First-principles data

crystal & space group & theory & states at the Fermi level [per eV per atom] \\
\hline
Sc$_{2}$TiNi$_{3}$ & Immm & r2SCAN meta-GGA & 0.54 \\